DFT results

crystal & symmetry & theory & result \\
\hline
Ga5N2As3 & Imm2 & PET-OMAD-S (machine-learned potential) & unit cell volume (20 atoms) 348.0 Å³; volume per atom 17.40 Å³ \\
TaNb$_{2}$Si$_{3}$C$_{6}$ & P3m1, trigonal & PBEsol & unit cell volume 145.3 Å³; number of atoms in the cell 12 \\
Pt & Cmcm, orthorhombic & optB88-vdW & unit cell volume 63.70 Å³; number of atoms in the cell 4; volume per atom 15.92 Å³ \\
CuInGe$_{2}$P$_{4}$ & Pc, monoclinic & r2SCAN+rVV10 & unit cell volume (16 atoms) 326.1 Å³ \\
K$_{2}$AgLaCl$_{6}$ & Fm$\bar{3}$m, cubic & PBEsol & unit cell volume (Z = 4) 1239 Å³; volume per atom 30.99 Å³ \\
Ti$_{4}$CrCuGe$_{5}$ & I222, orthorhombic & r2SCAN & unit cell volume (44 atoms) 667.5 Å³ \\
Ti$_{2}$GeSi$_{3}$ & Pmm2, orthorhombic & r2SCAN & unit cell volume 86.74 Å³; number of formula units Z 1; volume per atom 14.46 Å³ \\
Ba$_{2}$CuSe & Cmcm, orthorhombic & r2SCAN & unit cell volume 575.4 Å³; number of formula units Z 4 \\
SrFe3O4 & R-3c & PBE+U & unit cell volume (hexagonal axes) 618.7 Å³; number of formula units Z 6 \\
Pd$_{15}$CuZn$_{4}$ & P4/mmm, tetragonal & r2SCAN & unit cell volume (20 atoms) 288.8 Å³; volume per atom 14.44 Å³ \\
Pd$_{2}$PTe$_{3}$ & P$\bar{3}$m1, trigonal & r2SCAN & unit cell volume (12 atoms) 279.7 Å³ \\
PuIn & P4/mmm & SevenNet-0 (machine-learned potential) & unit cell volume 51.19 Å³; number of atoms in the cell 2; volume per atom 25.59 Å³ \\
Dy$_{2}$Fe$_{5}$Ge$_{8}$ & P$\bar{3}$m1, trigonal & PBE & unit cell volume 234.9 Å³; number of atoms in the cell 15 \\
TlIF$_{6}$ & P1, triclinic & r2SCAN & unit cell volume (8 atoms) 144.6 Å³ \\
LaMn$_{9}$Si$_{4}$ & I4/mcm, tetragonal & PBE & unit cell volume (Z = 4) 728.0 Å³ \\
CuMn$_{4}$GaSe$_{8}$ & F$\bar{4}$3m, cubic & r2SCAN & unit cell volume 1195 Å³; number of atoms in the cell 56 \\
TaNbCo & Fmmm, orthorhombic & PBEsol & unit cell volume 361.7 Å³; number of atoms in the cell 24 \\
B$_{4}$Sb$_{3}$As & P$\bar{4}$3m, cubic & PBEsol & unit cell volume 133.9 Å³; number of formula units Z 1 \\
Ba2BiIrO6 & R-3 & r2SCAN & unit cell volume (hexagonal axes) 458.4 Å³; number of atoms in the cell 30 \\
Na$_{2}$Au & I4/mcm, tetragonal & LDA & unit cell volume 277.3 Å³; number of atoms in the cell 12 \\
PbSiC$_{2}$ & Pmm2, orthorhombic & LDA & unit cell volume (4 atoms) 59.14 Å³; volume per atom 14.79 Å³ \\
Ge3Cl8 & F-43c & r2SCAN+D3(BJ) & unit cell volume 5244 Å³; number of atoms in the cell 176; volume per atom 29.80 Å³ \\
C3H9ISn & P21/m & rVV10 & unit cell volume (Z = 2) 369.4 Å³ \\
InAlN$_{2}$ & Pmc2$_{1}$, orthorhombic & PBE & unit cell volume 104.6 Å³; number of formula units Z 2; volume per atom 13.08 Å³ \\